Calculated properties

When LiSr2IO6 (Fm-3m) is calculated with r²SCAN shifted to the HSE06 gap, the photon energy at which the direct absorption coefficient reaches 10 μm⁻¹ is 5.86 eV, the coefficient of direct absorption for 589 nm light is 0.00 per μm and the maximum theoretical PV efficiency for a 0.5-micrometer-thick absorber (direct absorption only) is 0.0 %.
When K4AcNp3O12 (Im-3m, no. 229) is calculated with r²SCAN shifted to the HSE06 gap, the photon energy at which the direct absorption coefficient reaches 10 μm⁻¹ is 3.08 eV, the coefficient of direct absorption for 589 nm light is 0.00 per μm and the maximum theoretical PV efficiency for a 0.5-micrometer-thick absorber (direct absorption only) is 4.7 %.
When KLiBaZnF6 (F-43m, no. 216) is calculated with r²SCAN shifted to the HSE06 gap, the photon energy at which the direct absorption coefficient reaches 10 μm⁻¹ is 9.77 eV, the coefficient of direct absorption for 589 nm light is 0.00 per μm and the maximum theoretical PV efficiency for a 0.5-micrometer-thick absorber (direct absorption only) is 0.0 %.